{"formula": "orthorhombic SiSe₂(100) on an orthorhombic LaInO₃(110) substrate", "xc": "r2SCAN+rVV10 with HSE06 band edges", "valence band offset (film relative to the substrate) [eV]": 0.02, "conduction band offset (film relative to the substrate) [eV]": -1.67}
{"formula": "monoclinic CaAlSiO₄F", "sg": "No. 15", "case": "B_Si", "xc": "r2SCAN with HSE06 band edges", "remark": "further charges may be stable", "ε(0/-) − E_v [eV]": 1.72, "E_c − ε(0/-) [eV]": 5.55}
{"formula": "ScTaFeRu", "sg": "P4mm", "xc": "r2SCAN", "AFM ordering temperature (T_N) [K]": 240, "molecular-field ordering temperature [K]": 312, "T_CW [K]": 263}
{"formula": "Ca4Al2Si2O11", "sg": "C2", "case": "Al and Si on each other's sites, charge: 0", "xc": "r2SCAN", "ΔE for site exchange of a nearby atom pair [eV]": 1.63}
{"formula": "hexagonal Y₃Cu₂Ag₃", "sg": "No. 189", "xc": "r2SCAN", "volume per atom [A^3/atom]": 21.1}
{"formula": "orthorhombic LaY₃As₄", "sg": "No. 65", "case": "(0 1 0) face, top layer Y₂As₂, then LaYAs₂", "xc": "r2SCAN+rVV10", "vacuum work function [eV]": 4.18}
{"formula": "hexagonal SrRhAl₉", "sg": "No. 194", "xc": "r2SCAN", "reflectance (λ = 450 nm) [%]": 67, "reflectance (λ = 550 nm) [%]": 64, "reflectance (λ = 633 nm) [%]": 66, "reflectance (λ = 650 nm) [%]": 65}
{"formula": "Na4CaCl6", "sg": "Cmcm", "xc": "r2SCAN", "volume per atom [A^3/atom]": 22.9}
{"formula": "cubic SrCuGa", "sg": "No. 198", "xc": "r2SCAN", "E_f [eV atom⁻¹]": -0.34}
{"formula": "tetragonal MgHf₄N₅", "sg": "No. 87", "xc": "r2SCAN", "partial DOS of Hf 5d states at E_F per eV and Hf atom": 0.36, "partial DOS of N 2p states at E_F per eV and N atom": 0.071}
{"formula": "tetragonal MoSi₂(001)/tetragonal Ca₄Sb₂O(001) interface", "xc": "r2SCAN+rVV10 with HSE06 band edges", "remark": "this method failed a lab check: a barrier's change between two metals on one substrate", "n-type Schottky barrier height [eV]": 0.56, "p-type Schottky barrier height [eV]": 0.81}
{"formula": "monoclinic Bi₄SnS₇", "sg": "No. 8", "xc": "r2SCAN+rVV10", "ΔE_hull [meV atom⁻¹]": 49, "cohesion energy [eV atom⁻¹]": 3.35, "density ρ [g cm⁻³]": 6.48, "spin-orbit-corrected formation energy per atom [eV atom⁻¹]": -0.312}